Calculated properties

Sc4RhZn2Ga (R-3m, #166) by r2SCAN → interband ε2 averaged over 800–2500 nm 30
La3ScP5 (P63/mcm) by r2SCAN → interband ε2 averaged over 800–2500 nm 9.9